| Crystal | Symmetry | Case | Theory | Remark | εs |
|---|---|---|---|---|---|
| B2S3 | Cmc21 | - | DFT-PBEsol | - | 8.6 |
| Be4SO3 | Amm2, orthorhombic | -1% biaxial strain in the (001) plane | DFT-r2SCAN | - | 8.8 |
| Sr2CaO3 | P-3m1, trigonal | - | DFT-PBEsol | - | 18.2 |
| Sc2SnSiO7 | Cm | - | DFT-PBEsol | - | 11.7 |
| strontium diselenite (SrSe2O5) | P-1, triclinic | - | DFT-r2SCAN | - | 7.8 |
| CsGaPH | P3m1 | - | DFT-PBEsol | - | 11.5 |
| Li2GeF6 | P-31m | on the lattice of Li2SnF6 | DFT-PBEsol | doubtful: two programs disagree under PBEsol | 12.8 |
| Gd(SO4)Cl | P21/c, monoclinic | - | r²SCAN and HSE06 | - | 12.1 |
| BaSn3S4 | Pm, monoclinic | - | r²SCAN and r²SCAN+rVV10 | - | 24.3 |
| AgCuGa2O4 | P-6m2 | - | DFT-PBEsol | doubtful | 10.9 |
| K2Li2ThO4 | C2/m, monoclinic | -1.5% biaxial strain in the (001) plane | DFT-r2SCAN | - | 10.0 |
| Cu2CdSiS4 | I-42m | - | r²SCANh | - | 8.9 |
| vanadium dioxyfluoride (VO2F) | Cc, monoclinic | - | DFT-r2SCAN | - | 11.7 |
| RbGaGeBrCl5 | P1, triclinic | - | DFT-PBEsol | - | 13.6 |
| CsCuCdS2 | Cmme | - | DFT-r2SCAN | - | 10.8 |
| CaGa2Sb2O7 | R32, rhombohedral | - | DFT-r2SCAN | - | 14.5 |